Simulation summary

Compound & Symmetry & System & expt. & Functional & Remark & Result \\
\hline
ScTi$_2$Mo & P4/mmm, No. 123 & - & - & DFT (r2SCAN) & - & calculated density 5.31 g/cm³ \\
non-crystalline Ni$_{76}$Ta$_{10}$P$_{14}$ & - & - & - & DFT (r2SCAN) & a learned potential made the glass & mass density (ρ) 9.779 g/cm³; E$_{form}$ -0.252 eV atom⁻¹ \\
TiWN3 & Cm & - & - & DFT (r2SCAN) & - & calculated density 9.32 g/cm³; atomization energy per atom 6.43 eV atom⁻¹; DOS at E$_F$ 0.12 per eV per atom \\
Li3VS4 & P-43m & - & - & DFT (r2SCAN) & - & calculated density 1.59 g/cm³; formation energy with respect to competing phases -6 meV atom⁻¹; atomization energy per atom 3.91 eV atom⁻¹ \\
Ga6TeSSe & Cm & - & - & DFT-PBEsol & - & calculated density 5.787 g/cm³; average nearest-neighbor distance 2.668 Å; unit-cell parameter a 11.91 Å; unit cell dimension b 3.840 Å; c-axis lattice parameter 8.250 Å; angle β between the conventional lattice vectors a and c 92.86 deg \\
54HfO$_2$·27La$_2$O$_3$·19Al$_2$O$_3$ glass & - & - & - & r2SCAN+rVV10 & a learned potential made the glass & mass density (ρ) 6.781 g/cm³; Young's modulus of elasticity 109.478 GPa; mean cation coordination number 6.018; bond length averaged over all bonds 2.218 Å; E$_{form}$ -3.622 eV atom⁻¹ \\
Sr$_2$Pt$_3$AuSb$_4$ & P-4m2, No. 115 & - & - & DFT (r2SCAN) & - & calculated density 10 g/cm³ \\
NiCo5S8 & F-43m & - & - & DFT (r2SCAN) & - & calculated density 4.92 g/cm³ \\
GaHfF$_7$ & Cmmm, No. 65 & - & - & r2SCAN+rVV10 & - & calculated density 5.87 g/cm³; formation energy with respect to competing phases 148 meV atom⁻¹; atomization energy per atom 5.22 eV atom⁻¹ \\
ZnAl$_3$GeN$_5$ & P2$_1$, No. 4 & - & - & DFT (r2SCAN) & - & calculated density 4.45 g/cm³; formation energy with respect to competing phases 3 meV atom⁻¹; atomization energy per atom 5.12 eV atom⁻¹ \\
Y$_2$Ag$_6$Al & C2/m, No. 12 & - & - & DFT (r2SCAN) & - & calculated density 7.780 g/cm³; average nearest-neighbor distance 2.747 Å; unit-cell parameter a 9.862 Å; unit cell dimension b 5.855 Å; c-axis lattice parameter 6.455 Å; angle β between the conventional lattice vectors a and c 102.6 deg \\
ZB GaAs & - & uniaxial strain ε = +3% along [001] & unstrained GaAs (zincblende, F-43m): density 5.31 g/cm³ (300 K) & DFT (r2SCAN) & - & calculated density 5.212 g/cm³; average nearest-neighbor distance 2.465 Å; minimum distance from As to its nearest neighbors 2.465 Å; longest As bond length in the first coordination shell 2.465 Å; average strain perpendicular to the loading direction -0.838 % \\